{"compound": "rhombohedral Hf(CN2)2", "space_group": "R-3", "method": "DFT (r2SCAN)", "conventional cell volume (hexagonal axes, 63 atoms) [Å³]": 930.5}
{"compound": "Cd2Hg3Zn3S8", "space_group": "P3m1", "method": "DFT (r2SCAN)", "conventional cell volume [Å³]": 373.3, "number of formula units Z": 1, "volume per atom [Å³]": 23.33}
{"compound": "cubic DyScHg2", "space_group": "Fm-3m", "method": "DFT (r2SCAN)", "conventional cell volume (Z = 4) [Å³]": 372.8}
{"compound": "orthorhombic TiRuPdPt", "space_group": "Pmmm", "method": "MACE-MPA-0 (machine-learned potential)", "conventional cell volume (4 atoms) [Å³]": 59.43, "volume per atom [Å³]": 14.86}
{"compound": "rhombohedral SrAl2HfO6", "space_group": "R3", "method": "hybrid DFT (HSE06)", "conventional cell volume (hexagonal axes, 30 atoms) [Å³]": 316.0}
{"compound": "orthorhombic YSeS", "space_group": "Cmcm", "method": "r2SCAN+rVV10", "conventional cell volume [Å³]": 275.5, "number of atoms in the cell": 12}
{"compound": "Li2GeSSe2", "space_group": "Imm2", "method": "HSEsol", "conventional cell volume [Å³]": 259.2, "number of atoms in the cell": 12}
{"compound": "Ba2LaRuO6", "space_group": "P-1", "method": "hybrid DFT (HSE06)", "remark": "not the ground state", "conventional cell volume [Å³]": 155.2, "number of formula units Z": 1}
{"compound": "Tl2SeSO4F2", "space_group": "Pm", "method": "hybrid DFT (HSE06)", "conventional cell volume (Z = 1) [Å³]": 209.5}
{"compound": "tetragonal TiAgCu", "space_group": "I4mm", "method": "hybrid DFT (HSE06)", "conventional cell volume (Z = 2) [Å³]": 91.75}
{"compound": "Cs2Bi4OF12", "space_group": "F-43m", "method": "r2SCAN+rVV10", "conventional cell volume (76 atoms) [Å³]": 1491, "volume per atom [Å³]": 19.62}
{"compound": "trigonal Li2CdSTe", "space_group": "P3m1", "method": "DFT (r2SCAN)", "conventional cell volume [Å³]": 112.4, "number of formula units Z": 1}
{"compound": "tetragonal Sn2ZrTiO6", "space_group": "P4/mmm", "method": "DFT-PBEsol", "conventional cell volume [Å³]": 129.3, "number of formula units Z": 1}
{"compound": "trigonal In4Al2AsSb5", "space_group": "P3m1", "method": "DFT (r2SCAN)", "conventional cell volume (12 atoms) [Å³]": 385.1, "volume per atom [Å³]": 32.09}
{"compound": "SrSeO3", "space_group": "P213", "method": "DFT (r2SCAN)", "conventional cell volume (20 atoms) [Å³]": 336.0}
{"compound": "In2SeS", "space_group": "Pmn21", "method": "SevenNet-0 (machine-learned potential)", "conventional cell volume (8 atoms) [Å³]": 215.3, "volume per atom [Å³]": 26.91}
{"compound": "Y4Pt7Ga6", "space_group": "Im-3m", "method": "DFT (r2SCAN)", "conventional cell volume (Z = 2) [Å³]": 606.9}
{"compound": "KScO2", "space_group": "R-3m", "method": "r2SCAN+rVV10", "conventional cell volume (hexagonal axes) [Å³]": 161.8, "number of atoms in the cell": 12, "volume per atom [Å³]": 13.48}
{"compound": "Pt", "space_group": "Fm-3m", "method": "DFT (r2SCAN)", "conventional cell volume [Å³]": 61.12, "number of atoms in the cell": 4, "volume per atom [Å³]": 15.28}
{"compound": "BaZn3Al2", "space_group": "Cmcm", "method": "r2SCAN+rVV10", "conventional cell volume [Å³]": 485.0, "number of formula units Z": 4}
{"compound": "tetragonal Ti2Fe2Ir2SnAl", "space_group": "P-4m2", "method": "DFT (r2SCAN)", "conventional cell volume (8 atoms) [Å³]": 113.0}
{"compound": "trigonal W2RuCuAl8", "space_group": "P312", "method": "DFT (LDA)", "conventional cell volume (12 atoms) [Å³]": 172.2}
{"compound": "ordered Hf0.5Zr0.5O2", "space_group": "Pc", "method": "SevenNet-l3i5 (machine-learned potential)", "conventional cell volume (12 atoms) [Å³]": 138.6, "volume per atom [Å³]": 11.55}
{"compound": "monoclinic RbC3O3", "space_group": "C2/m", "method": "DFT (r2SCAN)", "conventional cell volume (28 atoms) [Å³]": 390.9, "volume per atom [Å³]": 13.96}
{"compound": "huntite-type HoAl3(BO3)4", "method": "DFT-PBE", "conventional cell volume (hexagonal axes, Z = 3) [Å³]": 553.2, "volume per atom [Å³]": 9.220}
{"compound": "chalcopyrite CdSnP2", "space_group": "I-42d", "method": "DFT-PBEsol", "conventional cell volume [Å³]": 401.4, "number of atoms in the cell": 16}
{"compound": "monoclinic CdZnTe2", "space_group": "Cm", "method": "DFT (r2SCAN)", "conventional cell volume [Å³]": 508.9, "number of formula units Z": 4}
{"compound": "monoclinic CaCeBi2O6", "space_group": "C2/m", "method": "DFT (r2SCAN)", "conventional cell volume (Z = 2) [Å³]": 319.8, "volume per atom [Å³]": 15.99}
{"compound": "tetragonal HgP2", "space_group": "P43212", "method": "DFT-PBEsol", "conventional cell volume (Z = 8) [Å³]": 540.8}
{"compound": "HgMg3Te4", "space_group": "Amm2", "method": "DFT-PBEsol", "conventional cell volume [Å³]": 538.9, "number of atoms in the cell": 16}
{"compound": "orthorhombic Ca2Ag2SiO5", "space_group": "Ama2", "method": "DFT (r2SCAN)", "conventional cell volume [Å³]": 2451, "number of formula units Z": 16}
{"compound": "Ba3SrSc2Nb2O12", "space_group": "P4mm", "method": "DFT-PBE", "conventional cell volume [Å³]": 283.4, "number of formula units Z": 1}